crystal & symmetry & functional & result \\
\hline
Al₄Au₃Ag & I4mm, #107 & PET-OMAD-S (machine-learned potential) & unit-cell volume 261.2 Å³; number of formula units Z 2 \\
NiMgCaH₄ & P2₁3, #198 & r2SCAN+rVV10 & unit-cell volume 296.5 Å³; number of formula units Z 4 \\
Ba3GeO5 & I4/mcm & SevenNet-0 (machine-learned potential) & unit-cell volume 650.0 Å³; number of formula units Z 4 \\
Rb2ScRuO6 & Fm-3m & DFT (LDA) & unit-cell volume 500.7 Å³; number of atoms in the cell 40 \\
HgZn₃Sr₄O₈ & R-3m, #166 & MACE-MPA-0+D3(BJ) (machine-learned potential) & unit-cell volume (hexagonal axes) 928.9 Å³; number of formula units Z 3; volume per atom 19.35 Å³ \\
W & I4/mmm, #139 & DFT (LDA) & unit-cell volume (2 atoms) 31.47 Å³; volume per atom 15.74 Å³ \\
Al₂CuSiO₆ & P1, #1 & r2SCAN+U & unit-cell volume (Z = 1) 85.90 Å³ \\
AlAgZn₂Ba₄ & Pmm2, #25 & DFT (PBEsol) & unit-cell volume (8 atoms) 271.1 Å³ \\
La₂Sr₃Ge₄ & P2₁/c, #14 & DFT (r2SCAN) & unit-cell volume 540.0 Å³; number of formula units Z 2 \\
SnBa₂H₆ & R-3m, #166 & DFT (r2SCAN) & unit-cell volume (hexagonal axes) 461.2 Å³; number of formula units Z 3; volume per atom 17.08 Å³ \\
Hg₄SnZnS₂Se₄ & Cm, #8 & DFT (PBEsol) & unit-cell volume (Z = 2) 646.2 Å³; volume per atom 26.92 Å³ \\
Cs4TaIn5P8 & I222 & r2SCAN+rVV10 & unit-cell volume 1083 Å³; number of formula units Z 2; volume per atom 30.09 Å³ \\
Bi₃InBa₂Li₄ & P-4m2, #115 & r2SCAN+rVV10 & unit-cell volume (10 atoms) 277.4 Å³; volume per atom 27.74 Å³ \\
CeRb₂I₆ & P-3m1, #164 & r2SCAN+rVV10 & unit-cell volume 396.2 Å³; number of formula units Z 1; volume per atom 44.02 Å³ \\
RuFeSc₄ & P4/mmm, #123 & DFT (r2SCAN) & unit-cell volume (Z = 1) 117.5 Å³ \\
In₅Cu₂Zr₄ & C2/m, #12 & DFT (r2SCAN) & unit-cell volume (22 atoms) 456.3 Å³; volume per atom 20.74 Å³ \\